With r²SCAN+rVV10, we obtain for monoclinic C4H4BrCuO4PS (space group P21/c) a formation energy relative to the convex hull of 254 meV/atom, an E_coh of 4.64 eV per atom and a mass density of 2.72 g/cm^3.
Calculations on monoclinic Cs2Cu2ThSe4 (space group C2/m) with r²SCAN+rVV10 yield a formation energy relative to the convex hull of 0.0 meV/atom, an E_coh of 4.32 eV per atom, a mass density of 6.15 g/cm^3 and a formation energy E_f calculated with spin–orbit coupling (SOC) of -1.325 eV per atom.
With DFT-r2SCAN, we obtain for trigonal NaVIO6 (space group P312) a formation energy relative to the convex hull of 98 meV/atom, an E_coh of 4.07 eV per atom, a mass density of 4.27 g/cm^3 and a formation energy E_f calculated with spin–orbit coupling (SOC) of -1.393 eV per atom.
Calculations on monoclinic AgGaO(SeO4) (space group C2/c) with DFT-r2SCAN yield a formation energy relative to the convex hull of 62 meV/atom, an E_coh of 3.78 eV per atom and a mass density of 5.66 g/cm^3.
Calculations on monoclinic Sr6TeSe3S2 (space group C2/m) with r²SCAN+rVV10 yield a formation energy relative to the convex hull of 30 meV/atom, an E_coh of 4.70 eV per atom, a mass density of 4.34 g/cm^3 and a formation energy E_f calculated with spin–orbit coupling (SOC) of -2.332 eV per atom.
With DFT-r2SCAN, we obtain for monoclinic NaCaBiO3 (space group C2/c) a formation energy relative to the convex hull of 39 meV/atom, an E_coh of 4.35 eV per atom, a mass density of 6.18 g/cm^3 and a formation energy E_f calculated with spin–orbit coupling (SOC) of -1.943 eV per atom.
Calculations on ZnCm6Si2S14 (space group P3) with DFT-r2SCAN yield a formation energy relative to the convex hull of 0.0 meV/atom, an E_coh of 5.04 eV per atom, a mass density of 6.84 g/cm^3, a net magnetic moment of 0.00 μB per formula unit and a formation energy E_f calculated with spin–orbit coupling (SOC) of -1.763 eV per atom.
With r²SCAN+U, we obtain for tetragonal FeMoO4F (space group P4/nmm) a formation energy relative to the convex hull of 10 meV/atom and a mass density of 4.11 g/cm^3.
With DFT-r2SCAN, we obtain for half-Heusler VCoSn a formation energy relative to the convex hull of 11 meV/atom, an E_coh of 4.31 eV per atom, a mass density of 7.94 g/cm^3 and a formation energy E_f calculated with spin–orbit coupling (SOC) of -0.093 eV per atom.
With r²SCAN+rVV10, we obtain for triclinic C14H17NO2S3 (space group P-1) a formation energy relative to the convex hull of 175 meV/atom, an E_coh of 4.66 eV per atom and a mass density of 1.52 g/cm^3.
Calculations on monoclinic FePO4·H2O (space group C2/c) with r²SCAN+U yield a formation energy relative to the convex hull of 0.0 meV/atom and a mass density of 3.19 g/cm^3.
Calculations on orthorhombic Cs2ZnSiS4 (space group Fddd) with r²SCAN+rVV10 yield a formation energy relative to the convex hull of 10 meV/atom, an E_coh of 3.80 eV per atom and a mass density of 3.44 g/cm^3.
Calculations on monoclinic LaWO4Br (space group C2/m) with DFT-r2SCAN yield a formation energy relative to the convex hull of 0.0 meV/atom, an E_coh of 6.28 eV per atom, a mass density of 5.48 g/cm^3 and a formation energy E_f calculated with spin–orbit coupling (SOC) of -2.764 eV per atom.
With r²SCAN+U, we obtain for monoclinic LiAc2WO6 (space group P21/c) a formation energy relative to the convex hull of 0.0 meV/atom and a mass density of 9.32 g/cm^3.
With r²SCAN+rVV10, we obtain for triclinic RbAs2Se4 (space group P-1) a formation energy relative to the convex hull of 5 meV/atom, an E_coh of 3.00 eV per atom and a mass density of 4.77 g/cm^3.
With r²SCAN+rVV10, we obtain for orthorhombic Na8Sb2Po (space group Immm) a formation energy relative to the convex hull of 9 meV/atom, an E_coh of 2.21 eV per atom, a mass density of 3.44 g/cm^3 and a formation energy E_f calculated with spin–orbit coupling (SOC) of -0.636 eV per atom.
Calculations on rhombohedral GdGaO3 (space group R-3c) with DFT-r2SCAN yield a formation energy relative to the convex hull of 63 meV/atom, an E_coh of 5.98 eV per atom and a mass density of 8.19 g/cm^3.
Calculations on rhombohedral La2AuTe (space group R-3m) with r²SCAN+rVV10 yield a formation energy relative to the convex hull of 83 meV/atom, an E_coh of 4.97 eV per atom, a mass density of 7.80 g/cm^3 and a formation energy E_f calculated with spin–orbit coupling (SOC) of -1.289 eV per atom.
With DFT-r2SCAN, we obtain for orthorhombic MnUSe3 (space group Cmcm) a formation energy relative to the convex hull of 7 meV/atom, an E_coh of 4.57 eV per atom, a mass density of 7.60 g/cm^3 and a formation energy E_f calculated with spin–orbit coupling (SOC) of -1.313 eV per atom. Experimentally, it has a density of 7.63 g/cm³ (orthorhombic, X-ray density).
With r²SCAN+rVV10, we obtain for orthorhombic Ba3BAsS7 (space group Pnma) a formation energy relative to the convex hull of 2 meV/atom, an E_coh of 4.62 eV per atom and a mass density of 3.84 g/cm^3.
Calculations on monoclinic SrZrGe2O7 (space group C2) with DFT-r2SCAN yield a formation energy relative to the convex hull of 12 meV/atom, an E_coh of 5.86 eV per atom and a mass density of 4.72 g/cm^3.
With r²SCAN+U, we obtain for trigonal RbAgPuCl6 (space group P-31c) a formation energy relative to the convex hull of 14 meV/atom and a mass density of 3.55 g/cm^3.
With DFT-r2SCAN, we obtain for Ag6HgF8 (space group R-3) a formation energy relative to the convex hull of 52 meV/atom, an E_coh of 2.85 eV per atom, a mass density of 7.54 g/cm^3 and a formation energy E_f calculated with spin–orbit coupling (SOC) of -1.190 eV per atom.
With r²SCAN+rVV10, we obtain for (H3O)HSO4 (space group P212121) a formation energy relative to the convex hull of 0.0 meV/atom, an E_coh of 3.88 eV per atom and a mass density of 2.21 g/cm^3.